Computed values

Within r²SCAN, LiAgGeO3 (Pnma) is found to have an E$_{form}$ of -1.50 eV per atom.
Mg2TeSe (P3m1) was studied in r2SCAN and r2SCAN+rVV10, where its ε$_{∞}$ equals 4.67, its ε$_{0}$ − ε$_{∞}$ equals 2.49, its index of refraction (n) equals 2.16, its Δn equals 0.024, its below-gap reflectance equals 0.135 and its α$_{el}$ equals 15.5 Å³ per formula unit.
orthorhombic YbRu$_{2}$Al$_{10}$ (Cmcm) was studied in r²SCAN, where its 5d-projected local density of states at the Fermi level per eV per ytterbium atom equals 0.34, its 4f-projected local density of states at the Fermi level per eV per ytterbium atom equals 1.27, its 4d-projected local density of states at the Fermi level per eV per ruthenium atom equals 0.40 and its 3p-projected local density of states at the Fermi level per eV per aluminum atom equals 0.21.
Within r²SCAN, BaCa2Pt2 (Cmc21) is found to have a calculated band gap of 0.00 eV.
monoclinic CeBr$_{2}$Cl (P2$_{1}$/m) was studied in r2SCAN+U, where its magnetic moment equals 0.25 μB/atom.
Within r2SCAN+rVV10, InGeSe (R-3m) is found to have a theoretical density of 5.41 g/cm3, a decomposition energy (negative if stable) of 6 meV per atom and a cohesive energy per atom of 3.57 eV per atom.
monoclinic C$_{4}$H$_{6}$O$_{2}$N$_{2}$ (P2$_{1}$/c) was studied in r2SCAN+rVV10, where its 46 component of the elastic stiffness tensor in Voigt notation equals 1.9 GPa.
Within r²SCAN, orthorhombic La$_{3}$RhPd$_{2}$ (Cmmm) is found to have a density of electronic states at ε$_{F}$ of 0.56 per eV per atom.
Within r2SCAN+rVV10, orthorhombic Rb$_{2}$Co$_{3}$Se$_{4}$ (Fmmm) is found to have a separation of the two highest valence bands in the VBM spin channel of 0.00 eV.
orthorhombic Ca$_{2}$SnBi$_{5}$ (Cmmm) was studied in r2SCAN+rVV10, where its Im ε$_{inter}$ at ħω = 3 eV equals 8.3 and its Im ε$_{inter}$ at ħω = 5 eV equals 5.3.
orthorhombic Ni$_{2}$PuO$_{6}$ (Pnnm) was studied in r2SCAN+U, where its average net Bader charge per Ni atom equals 1.44 e, its average net Bader charge per Pu atom equals 2.72 e and its average net Bader charge per O atom equals -0.93 e.
Within r2SCAN+rVV10, monoclinic ordered Sn$_{0.5}$Ge$_{0.5}$Se (P2$_{1}$/m) is found to have a 46 component of the elastic stiffness tensor in Voigt notation of 3.4 GPa.
Within SCAN, orthorhombic Ag$_{2}$CuF$_{4}$ (Cmce) (-0.5% biaxial strain in the (001) plane) is found to have a magnetic moment of 0.14 μB/atom.
monoclinic K$_{2}$CaThSe$_{4}$ (P2/m) was studied in r2SCAN+rVV10, where its high-frequency edge of the phonon DOS equals 241 1/cm, its highest longitudinal-optic mode frequency at the Brillouin zone centre equals 241 1/cm, its phonon band center equals 127 1/cm, its Debye temp. (from avg. phonon frequency) equals 244 K, its width of the widest forbidden frequency range between phonon bands equals 0 1/cm and its E$_{ZPE}$ equals 23.6 meV per atom.
Within r²SCAN, CaNiRuB2 (I-4m2) is found to have a critical temperature T$_{c}$ (Coulomb pseudopotential μ* = 0.10) of 0.00 K and a critical temperature T$_{c}$ (Coulomb pseudopotential μ* = 0.16) of 0.00 K.
Li2MgSnS4 (I-4) was studied in r²SCAN, where its conduction-band effective mass equals 0.51 m0.
Hafnium-site iron (FeHf) in trigonal Hf$_{2}$N$_{2}$S (P$\bar{3}$m1) (in the growth that favours it most) was studied in r2SCAN with HSE06 band edges (remark: further charges may be stable), where its formation energy at the VBM for charge state 0 equals 2.95 eV, its formation energy at the VBM for charge state -1 equals 3.24 eV, its formation energy at the VBM for charge state -2 equals 4.85 eV and its formation energy at the VBM for charge state -3 equals 7.19 eV.
Within r2SCAN+D4, hexagonal Li$_{3}$N (trilithium nitride) (P6/mmm) is found to have a calculated smallest direct band-gap energy E$_{g}$,dir of 1.72 eV.
filled skutterudite LaFe$_{4}$Sb$_{12}$ was studied in r²SCAN, where its magnetic moment equals 0.00 μB/atom.
cubic Sc$_{4}$PSe$_{3}$ (Pm$\bar{3}$m) (-2% biaxial strain in the (111) plane) was studied in r²SCAN, where its calculated band gap equals 0.00 eV.
NASICON-type sodium dizirconium tris(phosphate) (at 300 K) was studied in r²SCAN, where its median speed of heat-carrying phonons equals 3.1 km/s.
Within r²SCAN, rhombohedral Sc$_{4}$Zn$_{3}$Sn (R$\bar{3}$m) is found to have a magnetic moment of 0.00 μB/atom.
Within r²SCAN, the neutral niobium vacancy (VNb) in monoclinic Lu$_{7}$GeNb$_{7}$WO$_{32}$ (P2) (remark: unsure) is found to have a change in total supercell magnetisation on introducing a vacancy of 0.00 μ_B.
tetragonal Pd$_{2}$Ag$_{2}$Zn (I4/mmm) was studied in r²SCAN, where its real part of the dielectric function at 633 nm equals -6.5 and its optical dielectric constant (imaginary part, 633 nm) equals 14.
Within r2SCAN+rVV10, tetragonal CaAgSb$_{2}$ (P4/nmm) is found to have an unscreened Drude plasma energy of 4.52 eV, a lowest principal unscreened plasma frequency of 3.56 eV, an energy of the lowest-lying plasmon of 2.56 eV, a width of the transparency window above the plasmon of 0.00 eV, a plasmonic FOM (−Re ε/Im ε) at 633 nm of 1.9 and an opaque-surface solar absorptance α$_{sol}$ of 33 %.
Within r²SCAN, rhombohedral MgTe$_{6}$O$_{13}$ (R$\bar{3}$) is found to have a one-dimensional r.m.s. amplitude of vibration of magnesium atoms at 0 K of 0.053 Å, a one-dimensional r.m.s. amplitude of vibration of tellurium atoms at 0 K of 0.035 Å and a one-dimensional r.m.s. amplitude of vibration of oxygen atoms at 0 K of 0.061 Å.
monoclinic FeN$_{2}$Se$_{2}$ (C2/m) was studied in r2SCAN+rVV10, where its unscreened Drude plasma energy equals 1.86 eV, its lowest principal unscreened plasma frequency equals 0.03 eV, its energy of the lowest-lying plasmon equals 16.68 eV, its opaque-surface solar absorptance α$_{sol}$ equals 65 %, its VLT (10 nm film) equals 55 % and its width of the hyperbolic frequency range equals 0.27 eV.
KS (P63/mmc) was studied in Hartree-Fock, where its frequency of the lowest Γ-point optical mode (negative values denote imaginary frequencies) equals 50.35 1/cm.
Within HSE06 with spin-orbit coupling, orthorhombic Sr$_{3}$AlSb$_{3}$ (Cmce) is found to have an E$_{g}$,dir − E$_{g}$ (HSE06+SOC) of 0.00 eV and a decrease in the HSE06 bandgap on including SOC of 0.20 eV.
Within r2SCAN+D4, CeCo3B2 (P6/mmm) is found to have a speed of sound for longitudinal waves of 6.65 km/s, a v$_{T}$ of 3.87 km/s and a Debye temp. of 576 K. When it is measured, the Debye temperature is 278 K (calorimetric, specific heat).
InVO2 (C2/m) was studied in r2SCAN+U, where its E$_{form}$ equals -1.93 eV per atom.
C7H7Cl2CuN7 (P-1) was studied in r2SCAN+rVV10, where its saturation magnetization equals 0.041 T.